Computed values

With r2SCAN, harmonic, at constant volume, we obtain for Ga₂Al₄O₉ (space group P-3c1, No. 165) a harmonic heat capacity at 298 K by r2SCAN of 249 J/(mol K).
With r2SCAN+rVV10, harmonic, at constant volume, we obtain for BaAlGe (space group P63/mmc) a harmonic heat capacity at 298 K by r2SCAN of 70.5 J/(mol K).
Calculations on VNiB3 (space group Cmcm) (element: Ni) with r2SCAN, harmonic, at constant volume yield a harmonic heat capacity at 298 K by r2SCAN of 81.0 J/(mol K).
Calculations on Ra₄BiAsO (space group I4mm, No. 107) with r2SCAN, harmonic, at constant volume yield a harmonic heat capacity at 298 K by r2SCAN of 170.1 J/(mol K).
With r2SCAN, harmonic, at constant volume, we obtain for YCd₂In (space group P4/mmm, No. 123) a harmonic heat capacity at 298 K by r2SCAN of 97.6 J/(mol K).
Calculations on B1 ScSe (at: L) with r2SCAN+rVV10, harmonic, at constant volume yield a harmonic heat capacity at 298 K by r2SCAN of 47.2 J/(mol K).
With r2SCAN, harmonic, at constant volume, we obtain for willemite-II Si₃N₄ (space group I-43d, No. 220) a harmonic heat capacity at 298 K by r2SCAN of 90.3 J/(mol K). Measurements on Si3N4 (α) find a heat capacity of 99.5 J/(mol K) (298 K, nominally alpha, samples probably alpha-beta mixtures).
Calculations on TiTcSi (space group P-62m, No. 189) with r2SCAN, harmonic, at constant volume yield a harmonic heat capacity at 298 K by r2SCAN of 64.2 J/(mol K).
Calculations on CsHoF4 (space group C2/m) with r2SCAN+rVV10, harmonic, at constant volume yield a harmonic heat capacity at 298 K by r2SCAN of 133.8 J/(mol K).
Calculations on La₃Au₃Sb₄ (space group I-43d, No. 220) with r2SCAN+rVV10, harmonic, at constant volume yield a harmonic heat capacity at 298 K by r2SCAN of 244 J/(mol K).
Calculations on perovskite HoScO₃ with r2SCAN, harmonic, at constant volume yield a harmonic heat capacity at 298 K by r2SCAN of 98.0 J/(mol K).
With r2SCAN, harmonic, at constant volume, we obtain for 3R-CuInO₂ a harmonic heat capacity at 298 K by r2SCAN of 80.0 J/(mol K).